LaMn3Rh4O12 in Im-3 by r2SCAN+U → unit cell volume 427.2 Å³, number of atoms in the cell 40